Mn2Fe2Co in Cm
functional: DFT (r2SCAN)
unit cell volume (10 atoms): 101.2 Å³

tetragonal V6WPt in I4/mmm
functional: r²SCAN+D3(BJ)+SOC
unit cell volume (16 atoms): 214.3 Å³

orthorhombic KP in P2_12_12_1
functional: DFT (r2SCAN)
volume of the unit cell: 446.6 Å³
number of atoms in the cell: 16
volume per atom: 27.91 Å³

Ti2CuBe3 in R-3m
functional: DFT-PBE
cell volume V (hexagonal axes, Z = 3): 210.2 Å³

triclinic NbMo3 in P-1
functional: SevenNet-0 (machine-learned potential)
conventional cell volume (Z = 2): 131.9 Å³
volume per atom: 16.48 Å³

LiInSe2 in Pna21
functional: r²SCAN+rVV10
volume of the unit cell: 414.9 Å³
number of atoms in the cell: 16

monoclinic HgV2TeO8 in P2_1/c
functional: DFT (r2SCAN)
cell volume (Z = 4): 746.4 Å³

V2In in Cmcm
functional: DFT (LDA)
cell volume V: 179.0 Å³
number of formula units Z: 4

TaW2S2Se4 in P3m1
functional: vdW-DF3-opt1
unit-cell volume: 178.1 Å³
number of formula units Z: 1
volume per atom: 19.79 Å³

In2AlGaS6 in Cm
functional: DFT-PBE
cell volume V: 433.6 Å³
number of formula units Z: 2

Ge3Si in P-6m2
functional: GFN1-xTB (tight binding)
cell volume: 189.6 Å³
number of atoms in the cell: 8
volume per atom: 23.70 Å³

rhombohedral Tl2ClBr in R-3m
functional: DFT-PBEsol
volume of the conventional unit cell (hexagonal axes): 398.6 Å³
number of atoms in the cell: 12

orthorhombic Rb4BrCl3 in Cmmm
functional: r²SCAN+rVV10
unit cell volume: 581.3 Å³
number of formula units Z: 2

trigonal TaVSiC3 in P3m1
functional: DFT-PBEsol
volume of the unit cell: 70.54 Å³
number of formula units Z: 1

RbKNaBi in F-43m
functional: PBE0
cell volume V (16 atoms): 583.5 Å³
volume per atom: 36.47 Å³

BaPd2CdSn in P4/nmm
functional: DFT (r2SCAN)
unit-cell volume (Z = 2): 245.6 Å³